Calculated properties

| Crystal | Symmetry | Case | Theory | Remark | Result |
|---|---|---|---|---|---|
| Zr2Pd2InSb | I-42d | holes in the valence band | r2SCAN with spin–orbit coupling | The undoped crystal's own electrons and holes change the coefficient by 10 μV/K or more up to 10¹⁹ per cm³ at 600 K and up to 10²⁰ at 900 K, and the second set's often at heavier doping and lower temperature too. Those values, of which some even have their sign reversed, hang on the gap, and on giving electrons and holes the same relaxation time. HSE06 gives these bands a gap of 0.63 eV | maximum S²σ/τ at 300 K for abs(S) ≥ 100 μV/K 15 ×10¹⁰ W/(m K² s) |
| La4NiCu3 | Pmm2 | - | r2SCAN | - | energy above hull (E_hull) 18 meV/atom; cohesive energy of the solid 4.18 eV/atom; density 6.84 g/cm3 |
| Ba2InAl | Amm2 | - | r2SCAN | - | Ba 5d partial density of states at the Fermi level per eV per Ba atom 0.79; In 5s partial density of states at the Fermi level per eV per In atom 0.036; In 5p partial density of states at the Fermi level per eV per In atom 0.83; Al 3p partial density of states at the Fermi level per eV per Al atom 0.90 |
| C12H10O2 | P-1 | - | r2SCAN+rVV10 | - | rigidity modulus 7.1 GPa; Young's modulus (Y) 18.3 GPa; lateral contraction ratio ν 0.29; density 1.51 g/cm3; bulk modulus B 14.0 GPa; universal anisotropy index A^U 2.5 |
| Mg3Sn(CO3)4 | R32 | - | HSE06 | - | calculated E_g 5.20 eV |
| La3Y2ScTe6 | C2/m | (100) surface, ending in LaYTe over Te | r2SCAN+rVV10 | - | E_vac − E_F 3.00 eV |
| CoRuF6 | P1 | - | r2SCAN+U | - | formation energy from the elements -2.13 eV/atom |
| α-NaAlH4 | - | at T = 300 K | r2SCAN | - | lattice thermal conductivity (κ_l) along [100] 3.1 W m⁻¹ K⁻¹; lattice thermal conductivity along the b axis 3.1 W m⁻¹ K⁻¹; κ_ph ∥ c 2.4 W m⁻¹ K⁻¹ |